Computed values

Calculations on the MgB9N(01-12) surface (R-3m) (Mg (out of MgN) termination above N (out of MgN) and B) with r²SCAN yield a surface energy of 3.5 J/m2.
With r²SCAN, we obtain for the (110) surface of La12Ni6Pb (Im-3) (another cut, no spin) (remark: perhaps lowered by a distortion) a surface energy of 0.8 J/m2.